Y16ZnRu15O48 in P-1 | r²SCAN (remark: the magnetic order is undecided) | largest atomic moment 0.78 μB | magnetisation 0.18 T | lead of parallel spins over the best other order 0.0 meV per magnetic atom
V₂Fe₂CoCdO₁₀ in Pmn2₁ | r²SCAN (remark: the magnetic order is undecided) | largest atomic moment 3.77 μB | magnetisation 0.00 T | lead of parallel spins over the best other order -84 meV per magnetic atom